[r2SCAN] tetragonal Ba-Ag-Al-Sn compound BaAgAlSn2 [I-4m2]: plasma frequency = 2.81 eV, rms Fermi velocity = 6.00 ×10⁵ m/s, resistivity times mean free path = 40.3 ×10⁻¹⁶ Ω m², lowest plasma frequency = 2.34 eV, highest plasma frequency = 3.02 eV, resistivity times mean free path along best axis = 35.7 ×10⁻¹⁶ Ω m²
[r2SCAN] orthorhombic FeGeAsO [Pmc2_1]: plasma frequency = 0.19 eV, rms Fermi velocity = 1.15 ×10⁵ m/s, lowest plasma frequency = 0.16 eV, highest plasma frequency = 0.21 eV
[r2SCAN] cubic Zr-Tc-Ru compound Zr2TcRu [Fm-3m]: plasma frequency = 6.28 eV, rms Fermi velocity = 8.14 ×10⁵ m/s, resistivity times mean free path = 10.5 ×10⁻¹⁶ Ω m²
[r2SCAN] cubic Pa-Tl compound Pa7Tl [Fm-3m]: plasma frequency = 4.35 eV, rms Fermi velocity = 3.25 ×10⁵ m/s, resistivity times mean free path = 9.45 ×10⁻¹⁶ Ω m²
[r2SCAN] cubic Rh5Cu5B2 (rhodium copper boride) [F-43m]: plasma frequency = 1.57 eV, rms Fermi velocity = 1.64 ×10⁵ m/s, resistivity times mean free path = 37.1 ×10⁻¹⁶ Ω m²
[r2SCAN+rVV10] tetragonal Sr-Pt-Bi compound SrPtBi [I4_1md]: plasma frequency = 3.37 eV, rms Fermi velocity = 5.94 ×10⁵ m/s, resistivity times mean free path = 26.2 ×10⁻¹⁶ Ω m², lowest plasma frequency = 3.08 eV, highest plasma frequency = 3.51 eV, resistivity times mean free path along best axis = 23.6 ×10⁻¹⁶ Ω m²
[r2SCAN] BaIrSnGe2 [I4mm]: plasma frequency = 3.95 eV, rms Fermi velocity = 6.49 ×10⁵ m/s, resistivity times mean free path = 21.7 ×10⁻¹⁶ Ω m², lowest plasma frequency = 3.74 eV, highest plasma frequency = 4.33 eV, resistivity times mean free path along best axis = 17.3 ×10⁻¹⁶ Ω m²
[r2SCAN] tetragonal Nb-Fe-Au compound Nb2FeAu [P4/mmm]: plasma frequency = 4.50 eV, rms Fermi velocity = 3.93 ×10⁵ m/s, resistivity times mean free path = 10.1 ×10⁻¹⁶ Ω m², lowest plasma frequency = 3.68 eV, highest plasma frequency = 4.85 eV, resistivity times mean free path along best axis = 8.89 ×10⁻¹⁶ Ω m²
[r2SCAN] hexagonal Sc-Ru-Rh-Al compound Sc3Ru2RhAl3 [P-62m]: plasma frequency = 3.18 eV, rms Fermi velocity = 3.01 ×10⁵ m/s, resistivity times mean free path = 16.3 ×10⁻¹⁶ Ω m², lowest plasma frequency = 3.00 eV, highest plasma frequency = 3.50 eV, resistivity times mean free path along best axis = 12.6 ×10⁻¹⁶ Ω m²
[r2SCAN] orthorhombic Mg2NiIrGe2 (magnesium nickel iridium germanide) [Ibam]: plasma frequency = 3.50 eV, rms Fermi velocity = 3.97 ×10⁵ m/s, resistivity times mean free path = 18.0 ×10⁻¹⁶ Ω m², lowest plasma frequency = 3.01 eV, highest plasma frequency = 3.80 eV, resistivity times mean free path along best axis = 14.6 ×10⁻¹⁶ Ω m²
[r2SCAN] Mg3ZnIn3 [Cmmm]: plasma frequency = 6.53 eV, rms Fermi velocity = 10.1 ×10⁵ m/s, resistivity times mean free path = 12.4 ×10⁻¹⁶ Ω m², lowest plasma frequency = 5.89 eV, highest plasma frequency = 7.20 eV, resistivity times mean free path along best axis = 10.6 ×10⁻¹⁶ Ω m²
[r2SCAN] hexagonal Mn4AuAlC2 (manganese gold aluminum carbide) [P-6m2]: plasma frequency = 1.57 eV, rms Fermi velocity = 2.86 ×10⁵ m/s, resistivity times mean free path = 63.1 ×10⁻¹⁶ Ω m², lowest plasma frequency = 1.48 eV, highest plasma frequency = 1.73 eV, resistivity times mean free path along best axis = 62.9 ×10⁻¹⁶ Ω m²
[r2SCAN] Y3Al3Sn2 [Cmcm]: plasma frequency = 2.84 eV, rms Fermi velocity = 3.97 ×10⁵ m/s, resistivity times mean free path = 25.7 ×10⁻¹⁶ Ω m², lowest plasma frequency = 2.21 eV, highest plasma frequency = 3.44 eV, resistivity times mean free path along best axis = 17.7 ×10⁻¹⁶ Ω m²
[r2SCAN] rhombohedral Sc-Co-Ni-Ga compound ScCoNi2Ga4 [R-3m]: plasma frequency = 4.45 eV, rms Fermi velocity = 5.36 ×10⁵ m/s, resistivity times mean free path = 14.1 ×10⁻¹⁶ Ω m², lowest plasma frequency = 2.66 eV, highest plasma frequency = 5.12 eV, resistivity times mean free path along best axis = 10.8 ×10⁻¹⁶ Ω m²
[r2SCAN] orthorhombic Ni-Pt-Ga compound Ni5Pt6Ga [Cmmm]: plasma frequency = 5.18 eV, rms Fermi velocity = 4.04 ×10⁵ m/s, resistivity times mean free path = 9.95 ×10⁻¹⁶ Ω m², lowest plasma frequency = 5.03 eV, highest plasma frequency = 5.48 eV, resistivity times mean free path along best axis = 8.57 ×10⁻¹⁶ Ω m²
[r2SCAN] Au4Ga3Sn [Pmm2]: plasma frequency = 6.53 eV, rms Fermi velocity = 10.4 ×10⁵ m/s, resistivity times mean free path = 12.5 ×10⁻¹⁶ Ω m², lowest plasma frequency = 5.15 eV, highest plasma frequency = 7.29 eV, resistivity times mean free path along best axis = 10.4 ×10⁻¹⁶ Ω m²
[r2SCAN] orthorhombic TaWB2 (tantalum tungsten boride) [Pmc2_1]: plasma frequency = 5.66 eV, rms Fermi velocity = 5.95 ×10⁵ m/s, resistivity times mean free path = 10.4 ×10⁻¹⁶ Ω m², lowest plasma frequency = 5.20 eV, highest plasma frequency = 6.20 eV, resistivity times mean free path along best axis = 9.38 ×10⁻¹⁶ Ω m²
[r2SCAN] rhombohedral BaCo12B6 (barium cobalt boride) [R-3m]: plasma frequency = 2.52 eV, rms Fermi velocity = 2.55 ×10⁵ m/s, resistivity times mean free path = 23.4 ×10⁻¹⁶ Ω m², lowest plasma frequency = 2.05 eV, highest plasma frequency = 2.73 eV, resistivity times mean free path along best axis = 21.1 ×10⁻¹⁶ Ω m²
[r2SCAN] MgIrGa [I4mm]: plasma frequency = 3.15 eV, rms Fermi velocity = 4.12 ×10⁵ m/s, resistivity times mean free path = 25.7 ×10⁻¹⁶ Ω m², lowest plasma frequency = 2.83 eV, highest plasma frequency = 3.69 eV, resistivity times mean free path along best axis = 24.2 ×10⁻¹⁶ Ω m²
[r2SCAN] hexagonal Sc3CuGa3Ge2 (scandium copper gallium germanide) [P-62m]: plasma frequency = 3.67 eV, rms Fermi velocity = 4.82 ×10⁵ m/s, resistivity times mean free path = 18.1 ×10⁻¹⁶ Ω m², lowest plasma frequency = 3.30 eV, highest plasma frequency = 3.84 eV, resistivity times mean free path along best axis = 16.5 ×10⁻¹⁶ Ω m²
[r2SCAN] monoclinic FePdP6 (iron palladium phosphide) [C2/m]: plasma frequency = 1.06 eV, rms Fermi velocity = 3.83 ×10⁵ m/s, resistivity times mean free path = 181 ×10⁻¹⁶ Ω m², lowest plasma frequency = 0.79 eV, highest plasma frequency = 1.27 eV, resistivity times mean free path along best axis = 131 ×10⁻¹⁶ Ω m²
[r2SCAN] tetragonal Li-Mg-Pb compound LiMgPb2 [P4/mmm]: plasma frequency = 8.66 eV, rms Fermi velocity = 14.6 ×10⁵ m/s, resistivity times mean free path = 9.83 ×10⁻¹⁶ Ω m², lowest plasma frequency = 8.62 eV, highest plasma frequency = 8.74 eV, resistivity times mean free path along best axis = 9.83 ×10⁻¹⁶ Ω m²
[r2SCAN] monoclinic YIrSi (yttrium iridium silicide) [P2_1/c]: plasma frequency = 1.64 eV, rms Fermi velocity = 2.61 ×10⁵ m/s, resistivity times mean free path = 51.9 ×10⁻¹⁶ Ω m², lowest plasma frequency = 1.53 eV, highest plasma frequency = 1.73 eV, resistivity times mean free path along best axis = 48.4 ×10⁻¹⁶ Ω m²
[r2SCAN] monoclinic La2CuGeN [P2_1/m]: plasma frequency = 2.00 eV, rms Fermi velocity = 3.05 ×10⁵ m/s, resistivity times mean free path = 40.5 ×10⁻¹⁶ Ω m², lowest plasma frequency = 1.23 eV, highest plasma frequency = 2.85 eV, resistivity times mean free path along best axis = 21.9 ×10⁻¹⁶ Ω m²